* MnLa2SrO6 (C2): r2SCAN+U conventional cell volume 583.6 Å³, number of formula units Z 4
* V2CPb (P63/mmc): PET-OMat-S (machine-learned potential) unit-cell volume (Z = 2) 116.0 Å³
* Ir3NiMg2Ge4 (P-4m2): r2SCAN unit cell volume (10 atoms) 163.8 Å³, volume per atom 16.38 Å³
* Na2HCl (P4/mmm): PBEsol volume of the unit cell (Z = 1) 77.27 Å³
* URbCl6 (R-3): r2SCAN+rVV10 conventional cell volume (hexagonal axes) 699.6 Å³, number of atoms in the cell 24
* La2TeF4 (R-3m): r2SCAN+rVV10 unit-cell volume (hexagonal axes, 21 atoms) 374.9 Å³
* AuTlAs2 (P4/mmm): PBEsol unit cell volume (4 atoms) 88.77 Å³
* Ga5Os2Si (Pc): r2SCAN conventional cell volume 278.7 Å³, number of atoms in the cell 16, volume per atom 17.42 Å³
* AsTeSe (C2/m): r2SCAN+rVV10 unit cell volume (Z = 4) 338.9 Å³
* Ir2RuW3 (P4/mmm): PBEsol volume of the conventional unit cell (Z = 1) 87.99 Å³, volume per atom 14.66 Å³
* Zn2CaO3 (Pmmn): PBEsol cell volume V 136.7 Å³, number of formula units Z 2
* Al10Fe2Hf (Cmcm): r2SCAN cell volume V (Z = 4) 764.4 Å³
* AuGa2Bi (P-3m1): PBE conventional cell volume 191.0 Å³, number of formula units Z 2
* WMoO6 (P4mm): MACE-MPA-0 (machine-learned potential) unit cell volume 116.6 Å³, number of formula units Z 1, volume per atom 14.58 Å³
* CuRh (Pm-3m): r2SCAN volume of the conventional unit cell (Z = 1) 25.61 Å³
* FeTa6P2 (P-62m): HSE12s+SOC volume of the unit cell 139.2 Å³, number of formula units Z 1, volume per atom 15.47 Å³
* CoFe3Hf2 (R-3m): r2SCAN unit cell volume (hexagonal axes, Z = 3) 258.1 Å³, volume per atom 14.34 Å³
* β-WB (Cmcm): r2SCAN-L unit-cell volume (Z = 4) 83.56 Å³
* As2AlB3N6 (P3m1): LDA unit cell volume (12 atoms) 125.7 Å³
* KScS2O8 (C2): PBE0 unit cell volume 330.5 Å³, number of atoms in the cell 24, volume per atom 13.77 Å³
* Pb2CGe (R3m): PET-OMAD-S (machine-learned potential) cell volume V (hexagonal axes) 295.0 Å³, number of atoms in the cell 12
* sodium cobalt oxide (Pmmn): MACE-MPA-0+D3(BJ) (machine-learned potential) cell volume V (8 atoms) 82.64 Å³
* GaInPAs (Pmm2): PBE conventional cell volume 100.0 Å³, number of atoms in the cell 4, volume per atom 25.01 Å³
* Al5Ga (C2/m): MACE-MPA-0 (machine-learned potential) cell volume (12 atoms) 200.0 Å³, volume per atom 16.67 Å³
* NiAg8 (I4/mmm): MACE-MPA-0 (machine-learned potential) unit cell volume 310.2 Å³, number of atoms in the cell 18
* ZnIn2SiAs4 (I-42m): r2SCAN+rVV10 volume of the conventional unit cell (16 atoms) 392.6 Å³
* InNiO3 (Ibca): r2SCAN+U cell volume 907.2 Å³, number of formula units Z 16
* Cu3Ni (P63/mmc): r2SCAN volume of the conventional unit cell 89.17 Å³, number of atoms in the cell 8
* Sr4Sb6O19 (I23): r2SCAN+rVV10 cell volume V (Z = 2) 814.3 Å³
* potassium nitrate (R3m): r2SCAN unit cell volume (hexagonal axes) 231.6 Å³, number of formula units Z 3
* CuV (Pmma): MACE-MPA-0 (machine-learned potential) unit-cell volume 50.23 Å³, number of formula units Z 2
* cadmium diarsenide (I4122): PET-OMAD-S (machine-learned potential) unit-cell volume (12 atoms) 297.3 Å³, volume per atom 24.78 Å³